Crystal & Symmetry & Theory & Result \\
\hline
AgAlCuPt & Pmmm & WC & unit cell volume 57.26 Å³; number of atoms in the cell 4 \\
Cd₄S₂Sn₃Te₅ & Cm & MACE-MPA-0 (machine-learned potential) & unit cell volume 918.4 Å³; number of atoms in the cell 28 \\
Co₅Ni₂Ru₃ & Amm2 & SevenNet-l3i5 (machine-learned potential) & unit cell volume (20 atoms) 233.5 Å³ \\
Sc2InC & R-3m & WC & unit cell volume (hexagonal axes, Z = 3) 217.4 Å³ \\
B-type O₃Sc₂ & C2/m & PET-OMAD-S (machine-learned potential) & unit cell volume (30 atoms) 327.5 Å³ \\
cubic BaSi₂ & - & PBEsol & unit cell volume (12 atoms) 298.0 Å³ \\
MnCu8Zn6 & R-3 & r2SCAN & unit cell volume (hexagonal axes, 45 atoms) 572.9 Å³ \\
PdSi & Pm3̄m & optB88-vdW & unit cell volume 29.67 Å³; number of atoms in the cell 2; volume per atom 14.84 Å³ \\